| Crystal | Space group | Functional | Remark | Enthalpy of formation [eV/atom] |
|---|---|---|---|---|
| La2Ag4Al5 | Fmmm | r2SCAN | - | -0.34 |
| SrYZn | I4/mmm | BEEF-vdW | - | -0.13 |
| Ni2MnCu | C2/c | r2SCAN | not the ground state | -0.05 |
| Sr2Cu3O5 | Cmmm | r2SCAN+rVV10 | - | -1.75 |
| HgIn2PaI6 | R3 | r2SCAN+rVV10 | - | -0.70 |
| Zr4RuTe4 | I4/m | r2SCAN | - | -0.87 |
| BaThSc2Ge2N | P4/nmm | r2SCAN | - | -1.21 |
| Ca3Hf3Sb2P4 | P-1 | r2SCAN+SOC | doubtful: it includes the strain energy of another functional's geometry | -1.22 |
| Lu2Hf2N | P-3m1 | r2SCAN | - | -0.70 |
| SrLu2S4 | Pnma | r2SCAN | - | -2.41 |
| CaZrGeO5 | P-1 | r2SCAN | - | -2.98 |
| BeZnSn2As4 | I-4 | r2SCAN | - | -0.25 |
| Ca2Pd7 | R-3m | r2SCAN | - | -0.51 |
| SrMoS4 | I41/a | PBEsol | - | -0.93 |
| K3Ir2O6F3 | R-3c | r2SCAN | - | -1.47 |
| Ga5P3AsSb | R3m | LDA | doubtful: it includes the strain energy of another functional's geometry | -0.28 |